MgHgTe2 [P3m1] | MACE-MPA-0 (machine-learned potential) | cell volume V (4 atoms): 143.3 Å³
CdP4 [P21/c] | GGA-PBEsol | cell volume V: 200.6 Å³ | number of formula units Z: 2 | volume per atom: 20.06 Å³
Cu2AuSn2 [P3m1] | SOGGA | cell volume V: 89.68 Å³ | number of formula units Z: 1
Y2Sc2AlN5 [Immm] | GGA-PBEsol | cell volume V: 241.1 Å³ | number of formula units Z: 2 | volume per atom: 12.06 Å³
C10H22MnN4O16P4 [P-1] | rVV10 | cell volume V (57 atoms): 535.2 Å³
CoPt2 [C2/m] | r²SCAN | cell volume V (Z = 2): 84.51 Å³
Ga3AlO6 [Cm] | GFN1-xTB (tight binding) | cell volume V: 222.2 Å³ | number of formula units Z: 2
Sc3Ni3Al [Cmcm] | r²SCAN | cell volume V (28 atoms): 452.8 Å³
Cu2HgSnS4 [I-4] | GGA-PBE | cell volume V (16 atoms): 351.9 Å³ | volume per atom: 22.00 Å³
TaGa3 [Fmmm] | GGA-PBEsol (remark: doubtful: it relaxed to a cell whose proportions differ from the given one's by over 8%) | cell volume V (16 atoms): 246.3 Å³
Lu2GaScO6 [P-6m2] | GGA-PBEsol | cell volume V: 125.2 Å³ | number of formula units Z: 1
TiMoSi4 [Amm2] | GGA-PBEsol | cell volume V: 166.2 Å³ | number of formula units Z: 2
NaIn4Br5 [Immm] | r²SCAN+rVV10 | cell volume V: 608.8 Å³ | number of formula units Z: 2 | volume per atom: 30.44 Å³
In3AsS3 [Cm] | HSE | cell volume V: 398.3 Å³ | number of formula units Z: 2 | volume per atom: 28.45 Å³
RbAgO2 [C2/c] | r²SCAN+D3(BJ) | cell volume V (Z = 4): 342.4 Å³
Ti2PtAl3 [P6_3/mmc] | r²SCAN | cell volume V (12 atoms): 188.3 Å³
SiI4 (tetraiodosilane) [Pa-3] | MS2 | cell volume V (Z = 8): 1958 Å³
Na2CdSTe [P3m1] | GGA-PBEsol | cell volume V: 128.7 Å³ | number of formula units Z: 1
Ta5VIrSb [Pmm2] | SevenNet-l3i5 (machine-learned potential) | cell volume V: 140.3 Å³ | number of formula units Z: 1
Zr3O2 [R-3c] | r²SCAN+D3(BJ) | cell volume V (hexagonal axes, 30 atoms): 426.3 Å³
Zn5S3Se2 [Cm] | GGA-PBEsol | cell volume V: 409.1 Å³ | number of formula units Z: 2
RbKAl2Cl8 [Cmmm] | SevenNet-0 (machine-learned potential) | cell volume V: 658.5 Å³ | number of formula units Z: 2 | volume per atom: 27.44 Å³
In2TeP [Imma] | PBE+D3(BJ) | cell volume V (16 atoms): 414.2 Å³
CdPbSeTe [Pmm2] | GGA-PBE | cell volume V: 153.9 Å³ | number of atoms in the cell: 4
Cd2SiGeN4 [I-4] | GGA-PBEsol | cell volume V: 197.1 Å³ | number of formula units Z: 2
TaNi6Al [P4/mmm] | r²SCAN | cell volume V: 91.77 Å³ | number of atoms in the cell: 8 | volume per atom: 11.47 Å³
Ti2HfC3 [Immm] | r²SCAN | cell volume V (12 atoms): 131.6 Å³
LaCrCl3F3 [Fmm2] | HSE | cell volume V: 799.8 Å³ | number of formula units Z: 4
UPu6O12 [R-3] | r²SCAN | cell volume V (hexagonal axes, 57 atoms): 868.7 Å³
Zr7B10N2 [P-3m1] | r²SCAN | cell volume V (19 atoms): 204.4 Å³
Co4P4SeS3 [R3] | r²SCAN | cell volume V (hexagonal axes): 486.3 Å³ | number of formula units Z: 3 | volume per atom: 13.51 Å³
TlGaF6 [R-3] | GGA-PBEsol | cell volume V (hexagonal axes): 324.6 Å³ | number of atoms in the cell: 24 | volume per atom: 13.52 Å³